DFT results

Compound & Symmetry & Method & Remark & Net magnetic moment [μB/formula unit] \\
\hline
Ni$_{5}$Rh$_{4}$ & I4/mmm & DFT-HSE06 & doubtful: the run may have ended in a false, metastable or unconverged electronic or spin state & 8.97 \\
CaHg2 & P6/mmm & DFT-r2SCAN & - & 0.00 \\